First-principles data

With r2SCAN meta-GGA, we obtain for TiVW2 (Immm, #71) a density of 12.59 g/cm^3, an energy relative to competing phases of 41 meV atom⁻¹, a cohesive energy of 6.35 eV per atom and a density of states at the Fermi energy of 0.97 per eV per atom.